At the r2SCAN meta-GGA level, tetragonal ThCo$_{9}$Si$_{2}$ (space group I4$_{1}$/amd) shows a unit cell volume of 601.9 Å³ and a number of formula units Z of 4.

According to r2SCAN meta-GGA, tetragonal NbNiSi (space group P4/nmm) has a cell volume (Z = 2) of 80.88 Å³ and a volume per atom of 13.48 Å³.

According to r2SCAN+rVV10, orthorhombic LuTaO$_{4}$ (space group Pnc2) (remark: doubtful: it relaxed to a cell whose proportions differ from the given one's by over 8%) has a volume of the conventional unit cell of 138.3 Å³ and a number of atoms in the cell of 12.

At the r2SCAN+rVV10 level, monoclinic LaYO$_{2}$(CN$_{2}$) (space group P2/m) shows a unit cell volume of 210.4 Å³ and a number of atoms in the cell of 14.

According to r2SCAN+rVV10, trigonal BiInTe (space group P$\bar{3}$m1) has a volume of the conventional unit cell (Z = 2) of 218.7 Å³ and a volume per atom of 36.45 Å³.

At the r2SCAN+D3(BJ) level, orthorhombic VSe$_{2}$ (space group Cmce) shows a cell volume of 490.6 Å³ and a number of formula units Z of 8.

According to r2SCAN meta-GGA, CaNiRu (space group Imma) has a cell volume V (Z = 4) of 198.5 Å³.

At the HSEsol level, tetragonal Sr$_{2}$Sb (space group I4/mmm) shows a volume of the conventional unit cell of 437.5 Å³ and a number of formula units Z of 4.

At the r2SCAN meta-GGA level, orthorhombic ZrTaPd$_{8}$ (space group Cmmm) shows a unit-cell volume of 316.1 Å³, a number of formula units Z of 2 and a volume per atom of 15.81 Å³.

According to SCAN+rVV10, triclinic In$_{3}$Ga$_{2}$AlP$_{2}$As$_{4}$ (space group P1) has a cell volume V (Z = 1) of 291.2 Å³.

According to DFT (PBE), orthorhombic Th$_{2}$MnAl$_{4}$ (space group Cmcm) has a cell volume V of 614.0 Å³, a number of formula units Z of 4 and a volume per atom of 21.93 Å³.

At the r2SCAN meta-GGA level, La2RuZn2 (space group C2/m) shows a unit-cell volume (20 atoms) of 486.0 Å³.

At the r2SCAN+rVV10 level, orthorhombic Rh$_{3}$SbTe$_{2}$ (space group Cmcm) shows a cell volume V (Z = 4) of 468.0 Å³.

At the vdW-DF-cx level, MoO3-II (space group P21/m) shows a unit cell volume (8 atoms) of 101.5 Å³.

At the PET-OMAD-S+D3(BJ) (machine-learned potential) level, monoclinic InSb$_{3}$STe$_{2}$Se$_{3}$ (space group Cm) shows a unit cell volume of 510.4 Å³ and a number of formula units Z of 2.

According to r2SCAN meta-GGA, AlTa3N6 (space group P21/m) has a unit-cell volume (Z = 2) of 196.0 Å³.